Computed values

## tetragonal strontium tin oxide (space group I4/mcm, tetragonal), uniaxial [110] strain of -3.6%, laterally clamped
DFT-r2SCAN results
E_onset (α = 10 μm⁻¹): 4.488 eV
589 nm reflectivity: 10.96 %
n(589 nm): 1.990
extinction coefficient at 589 nm: 0.000
n(193 nm): 2.283
extinction coefficient at 193 nm: 0.285

## monoclinic Ag1 In1 S1 Te1 (space group Cc, monoclinic), calculated at 300 K
r2SCAN+rVV10 results
median mean free path of heat carriers: 35 nm
median group velocity of heat-carrying phonons: 1.5 km s⁻¹
median lifetime of heat-carrying phonons: 19 ps

## Pd3Ni (space group I4/mmm), Co substituting for Ni, 1 in 8
DFT-PBEsol results
electronic density of states near the Fermi level (within about 0.4 eV): 1.484 states/eV per atom
near-EF spin polarization: -43.04 %
net magnetic moment of the simulation cell (spin only): 14.55 Bohr magnetons
largest local magnetic moment (spin contribution): 2.155 Bohr magnetons

## monolayer In2Se3-tet stacked on monolayer CdI2
r2SCAN+rVV10 with HSE06 band edges results
remark: this method failed a lab check: barrier for holes
valence band offset Ev(CdI2) − Ev(In2Se3-tet): -1.167 eV

## RbYbSe2 (space group P63/mmc), on the lattice of KYbSe2
PET-OMat-S (machine-learned potential) results
G_VRH: 26.60 GPa
E_VRH: 66.99 GPa
elastic stiffness coefficient c11: 78.77 GPa
elastic stiffness coefficient c12: 29.36 GPa
elastic stiffness coefficient c13: 30.29 GPa
elastic stiffness coefficient c33: 79.83 GPa

## monoclinic In1 Te5 (space group Cm, monoclinic)
r2SCAN+rVV10 results
number of electrons in occupied 5s states per In atom: 1.2
occupied In 5s band centre relative to EF: -5.51 eV
number of electrons in occupied 5p states per In atom: 1.8
number of electrons in occupied 5s states per Te atom: 1.9
occupied Te 5s band centre relative to EF: -11.22 eV
number of electrons in occupied 5p states per Te atom: 4.1

## monoclinic Cs1 O3 Pu1 Rb1 (space group C2/c, monoclinic)
r2SCAN+U results
ΔHf: -2.41 eV/atom

## hexagonal LiTcO4·3H2O (space group P6_3mc, hexagonal)
r2SCAN+rVV10 results
1D u_rms(Li) at 298 K: 0.143 angstrom
1D u_rms(Tc) at 298 K: 0.109 angstrom
1D u_rms(O) at 298 K: 0.143 angstrom
1D u_rms(H) at 298 K: 0.192 angstrom

## orthorhombic Ge4 Mg1 Y4 (space group Pnma, orthorhombic)
DFT-r2SCAN results
Y-4d N(EF) per eV per Y atom: 0.77
Ge-4s N(EF) per eV per Ge atom: 0.013
Ge-4p N(EF) per eV per Ge atom: 0.19

## hexagonal Co12 Mo2 Ta1 W1 (space group P-6m2, hexagonal)
DFT-r2SCAN results
total magnetic moment per atom: 0.36 Bohr magnetons per atom

## LiCd2InTe4 (space group I-42m)
r2SCAN+rVV10 results
volume per atom: 33.6 Å³/atom

## P63/mmc GaSe(0001) on P21/c Ag2SiS3(10-1)
r2SCAN+rVV10 with HSE06 band edges results
valence band offset Ev(GaSe) − Ev(Ag2SiS3): 0.667 eV
conduction band offset Ec(GaSe) − Ec(Ag2SiS3): -0.0471 eV

## Sr2AlIrS5 (space group Pca21)
DFT-r2SCAN results
calculated smallest direct gap: 1.26 eV

## orthorhombic N1 O1 Sr1 Y1 (space group Pbcm, orthorhombic)
DFT-r2SCAN results
principal component of the electric field gradient at the strontium site: 3.67 ×10²¹ V/m²
ηQ(Sr): 0.82
size of the Sr NMR quadrupolar coupling CQ: 27.1 MHz
highest Sr NQR frequency: 4.26 MHz
principal component of the electric field gradient at the yttrium site: 3.11 ×10²¹ V/m²
ηQ(Y): 0.88

## hexagonal As4 Br1 O6 Tl1 (space group P6/mmm, hexagonal)
r2SCAN+rVV10 results
incompressibility: 48 GPa

## trigonal Ga1 In2 N4 Y1 (space group P3m1, trigonal)
DFT-r2SCAN results
volume per atom: 15.2 Å³/atom

## orthorhombic BaTaO2N (BTON) (space group Pmc2_1, orthorhombic)
r2SCAN+rVV10 results
volume per atom: 13.9 Å³/atom

## cubic Al1 Ga3 P4 (space group P-43m, cubic)
DFT-r2SCAN results
phonon free energy at 50 K: 49 meV atom⁻¹
phonon free energy at 100 K: 47 meV atom⁻¹
phonon free energy at 200 K: 35 meV atom⁻¹
phonon free energy at 298 K: 14 meV atom⁻¹
phonon free energy at 600 K: -89 meV atom⁻¹
phonon free energy at 1000 K: -284 meV atom⁻¹

## trigonal C4 Mo1 Si2 W1 (space group P3m1, trigonal)
DFT-PBEsol results
incompressibility: 236 GPa

## monoclinic C3 Cr4 Si3 Zr2 (space group C2/c, monoclinic)
DFT-r2SCAN results
maximum spin moment within an atomic sphere: 1.23 Bohr magnetons
relative energy of the lowest-lying non-altermagnetic spin structure (lowest altermagnet taken as zero): -44 meV per magnetic atom

## chalcopyrite GaAlAs2
DFT-r2SCAN results
maximum polar LO phonon wavenumber: 377 cm-1

## Y4CuSn8 (space group Pmm2)
DFT-r2SCAN results
number of electrons in occupied 4d states per Y atom: 2.2
occupied Y 4d band centre relative to EF: -2.13 eV
number of electrons in occupied 3d states per Cu atom: 9.7
occupied Cu 3d band centre relative to EF: -3.68 eV
number of electrons in occupied 5s states per Sn atom: 1.4
occupied Sn 5s band centre relative to EF: -7.36 eV

## orthorhombic Ag2 Al1 Ca5 (space group Fmmm, orthorhombic), Sn on the Al site (SnAl), substitution level 1/4
SCAN+rVV10 results
electronic density of states near the Fermi level (within about 0.4 eV): 0.637 states/eV per atom

## monoclinic N1 Ti1 Zr1 (space group C2/m, monoclinic)
DFT-r2SCAN results
elastic constant C11: 255 GPa
elastic constant C12: 115 GPa
elastic constant C13: 122 GPa
elastic constant C22: 354 GPa
elastic constant C23: 41.7 GPa
elastic constant C33: 323 GPa

## BaCo2Ga2 (space group Fddd)
DFT-r2SCAN results
mean atoms-in-molecules (AIM) charge on Ba: 1.25 e
mean atoms-in-molecules (AIM) charge on Co: -0.37 e
mean atoms-in-molecules (AIM) charge on Ga: -0.25 e

## triclinic Br3 Ca1 (space group P-1, triclinic), keeping the SrBr3 lattice
evGW0@PBEsol results
calculated Eg^dir: 4.042 eV

## monoclinic C16H15NOS (space group Cc, monoclinic)
r2SCAN+rVV10 results
electron effective mass: 4.50 m0

## LiAs3O8 (space group C2/m), -1.5% biaxial strain in the (001) plane
DFT-PBEsol results
electron effective mass: 0.52 m0

## hexagonal B6 Ir9 Y2 (space group P6/mmm, hexagonal)
DFT-r2SCAN results
reflectance (λ = 450 nm): 44 %
reflectance (λ = 550 nm): 41 %
reflectance (λ = 633 nm): 42 %
reflectance (λ = 650 nm): 43 %

## cubic Te1 W3 (space group Pm-3n, cubic)
SevenNet-l3i5 (machine-learned potential) results
lowest optical phonon frequency at Γ (imaginary shown as negative): -45.89 cm-1

## Fe3Cm(BO3)4 (space group R32)
r2SCAN+U results
formation energy relative to the convex hull: 12 meV atom⁻¹
density: 5.31 g/cc
net magnetisation: 0.00 μB per formula unit
SOC-corrected formation energy: -2.460 eV/atom

## triclinic Al2 S3 Se1 Zn1 (space group P1, triclinic)
DFT-r2SCAN results
r2SCAN band gap without spin-orbit coupling: 3.34 eV